hexagonal CaAgAs(10-10) covered by antiperovskite Ti₃AlC(100) | r2SCAN+rVV10 (remark: this method failed a lab check: work of separation) | ideal work of separation (W_sep) 2.42 J m-2
Hf₂ZrRh intermetallic (P4/mmm), +1.6% strain applied along the [110] axis | optB88-vdW | average volume per atom 19.9 Å^3/atom
cubic SrF₂(111) covered by monoclinic TaAs₂(100) | r2SCAN+rVV10 | shortest film–substrate distance 2.05 Å | interface dipole (ID) 1.71 eV
lanthanum mercury oxide (La₃HgO₂) (Immm) | r2SCAN | net magnetization 0.00 μB per atom
TiCoSi (P-62m), +2.4% uniaxial strain along [11-20] | HISS | average volume per atom 12.5 Å^3/atom
Ru₃Rh₅ intermetallic (Pmm2) | r2SCAN | average volume per atom 13.6 Å^3/atom
LaIrIn₂Bi intermetallic (P4/mmm) | r2SCAN+rVV10 | lanthanum electric field gradient (EFG) asymmetry parameter 0.00 | electric field gradient Vzz at In -42.2 ×10²¹ V/m² | indium electric field gradient (EFG) asymmetry parameter 0.11
TaOF3 (Cmcm) | r2SCAN+rVV10 and r2SCAN | Froehlich coupling parameter of the electron polaron 3.83 | polaron binding energy for electrons 240 meV | Frohlich coupling strength for holes 5.65 | effective LO phonon energy ħω_LO 61 meV
AcCuGa₆ intermetallic (P4/mmm) | r2SCAN | real part ε1 of the complex permittivity for 633 nm light -0.37 | imaginary part of the dielectric constant at a wavelength of 633 nm 24
magnesium cadmium zinc telluride (MgCdZn₂Te₄) (I-4) | r2SCAN+rVV10 | net magnetization 0.00 μB per atom
cesium potassium indium antimonide (Cs₂KInSb₂) (Ibam) | r2SCAN+rVV10 | electron occupation of the 5p subshell per cesium atom 6.0 | normalized first moment of the occupied Cs 5p projected density of states about the VBM -9.60 eV | electron occupation of the 3p subshell per potassium atom 6.0 | normalized first moment of the occupied K 3p projected density of states about the VBM -14.63 eV | electron occupation of the 5s subshell per indium atom 1.2 | normalized first moment of the occupied In 5s projected density of states about the VBM -5.14 eV
yttrium silver tin sulfide (YAgSnS₃) (C2/m) | r2SCAN | average volume per atom 22.6 Å^3/atom
Sr8CuAg2 (Cm) | r2SCAN | Drude plasma energy ħΩ_p 1.91 eV | √⟨v_F²⟩ 2.85 ×10⁵ m/s | ρλ 43.0 ×10⁻¹⁶ Ω m² | minimum plasma frequency 1.59 eV | maximum plasma frequency 2.13 eV | ρλ along the most favorable axis 36.0 ×10⁻¹⁶ Ω m²
lanthanum rhodium aluminum silicide (La₂Rh₃AlSi₄) (P-4m2) | r2SCAN | electron occupation of the 5d subshell per lanthanum atom 2.2 | band center ε_5d − EF of occupied La states -2.65 eV | electron occupation of the 4f subshell per lanthanum atom 0.2 | band center ε_4f − EF of occupied La states -1.87 eV | electron occupation of the 4d subshell per rhodium atom 8.4 | band center ε_4d − EF of occupied Rh states -2.79 eV
ScHf₂Fe₉ intermetallic (R-3m), (0001)-plane biaxial strain: +1.5% | PBEsol+DMFT | maximum dynamically screened moment of a d shell in the paramagnetic state 1.233 μB | largest instantaneous d-shell moment m_inst 2.104 μB | mass enhancement factor 2.365
C₂H₆KO₁₀P₂V₂ (P-1) | r2SCAN+U+rVV10 | hull distance 135 meV/atom | density 2.53 g/cc